Calculated properties

## GaPaV2O8 (space group Cmmm)
r2SCAN shifted to the HSE06 gap results
refractive index at 589 nm (along a): 2.44
refractive index at 589 nm (along b): 2.24
refractive index at 589 nm (along c): 2.36

## CaPd3Rh4O12 (space group Im-3)
r²SCAN results
permittivity at 633 nm (ε1): 8.9
permittivity at 633 nm (ε2): 7.7

## V4N3 (space group I4/mmm)
r²SCAN results
mean Bader charge (V): 1.30 e
mean Bader charge (N): -1.73 e

## BaAg2SnSe2S2 (space group C2), holes
HSE06 + spin-orbit coupling results
highest power factor over relaxation time (300 K): 2.8 ×10¹⁰ W/(m K² s)
highest power factor over relaxation time (600 K): 7.7 ×10¹⁰ W/(m K² s)
highest power factor over relaxation time (900 K): 14 ×10¹⁰ W/(m K² s)

## MgPt5As (space group P4/mmm)
r²SCAN results
electron phonon coupling lambda: 0.24
three lowest branches share of lambda: 29 %
superconducting temperature: 0.00 K
superconducting temperature anisotropic: 0.00 K
Sommerfeld coefficient with phonon enhancement: 7.9 mJ/(K² mol of formula units)
states of both spins at Fermi level: 0.39 per eV per atom

## Zr4PbGe (space group Imma)
r²SCAN results
lowest optical phonon at the zone centre (negative if imaginary): 56.04 cm⁻¹

## Ba2CuAg3Sb4 (space group P-4m2)
r2SCAN+rVV10 results
unscreened plasma energy of free electrons: 4.37 eV
least unscreened plasma energy over polarisations: 2.05 eV
lowest plasmon: 1.67 eV
width of clear window above plasmon: 0.00 eV
sunlight absorbed by an opaque piece: 50 %
daylight through a 10 nm film: 31 %

## Ag2FeSiS4 (space group Pmn21)
HSE results
calculated least direct gap: 2.97 eV